Computed values

[PET-OMat-S (machine-learned potential)] orthorhombic Ca₂SnO₄ (Imma, No. 74): cell volume = 423.6 Å³, number of atoms in the cell = 28, volume per atom = 15.13 Å³
[r²SCAN] tetragonal ScZr₂S₄ (P4/mmm, No. 123): unit cell volume = 137.8 Å³, number of formula units Z = 1
[PBE+D3] carobbiite (KF): unit cell volume (Z = 4) = 156.8 Å³, volume per atom = 19.59 Å³
[r²SCAN] hexagonal Hf₄GaBi₂N₂ (P6₃/mmc, No. 194): unit-cell volume = 338.4 Å³, number of atoms in the cell = 18
[MACE-MPA-0 (machine-learned potential)] monoclinic CaMgO₄ (P2₁/c, No. 14): conventional cell volume (12 atoms) = 138.7 Å³
[SevenNet-0 (machine-learned potential)] TlNaNiF4 (I4mm): unit cell volume = 226.7 Å³, number of formula units Z = 2
[r²SCAN] Ca4Cd2AsPSb2 (Cm): volume of the unit cell (20 atoms) = 551.6 Å³
[r²SCAN] trigonal Hf₃TaAl₂C₂ (P3m1, No. 156): volume of the unit cell (8 atoms) = 126.8 Å³
[HSE06] cubic La₃RuSb (Pm-3m, No. 221): cell volume V = 158.9 Å³, number of atoms in the cell = 5
[PBE+U] orthorhombic NaLiV₃O₇ (Fmmm, No. 69): unit cell volume = 1067 Å³, number of atoms in the cell = 96, volume per atom = 11.11 Å³
[PBEsol] tetragonal Cd₅S₄Te (I-4, No. 82): unit cell volume = 526.8 Å³, number of formula units Z = 2
[optB88-vdW] tetragonal Au₂HgSiTe₄ (I-42m, No. 121): volume of the unit cell (Z = 2) = 510.4 Å³, volume per atom = 31.90 Å³
[r²SCAN] tetragonal Cd₄SeS₃ (I4/mmm, No. 139): volume of the unit cell = 335.4 Å³, number of formula units Z = 2, volume per atom = 20.96 Å³
[r²SCAN] V3W4Mo4 (C2/m): unit cell volume (22 atoms) = 331.5 Å³, volume per atom = 15.07 Å³
[r²SCAN] TaSiN3 (Pca21): volume of the unit cell (Z = 4) = 209.4 Å³, volume per atom = 10.47 Å³
[PBE] rhombohedral CdB₂ZrO₆ (R-3, No. 148): volume of the conventional unit cell (hexagonal axes, 30 atoms) = 337.8 Å³, volume per atom = 11.26 Å³